Calculated properties

As2 Cu5 O10 (space group P-1) was studied in r2SCAN+U, where its lowest optical vibration equals 77 cm⁻¹.